Calculated properties

According to DFT-HSE06, a Be-vacancy complex (VC–BeC) in C (Fd-3m, #227) has a binding energy (positive if they attract) (Fermi level at the valence band's top) of 4.12 eV, a binding energy (positive if they attract) (Fermi level at mid-gap) of 3.46 eV and a binding energy (positive if they attract) (between neutral defects) of 5.20 eV.